With r2SCAN+rVV10, we obtain for Sb2TeSe2 in P-3m1 a unit-cell volume of 147.8 Å³ and a number of atoms in the cell of 5. With PBE, we obtain for Hg₂GaAlO₄ in #164 a cell volume (8 atoms) of 104.2 Å³. Calculations on La2SbO2 in I4/mmm with HSE06 yield a conventional cell volume (10 atoms) of 229.8 Å³. With r2SCAN, we obtain for Y2Ni2Cu in Immm a unit cell volume (Z = 2) of 177.5 Å³.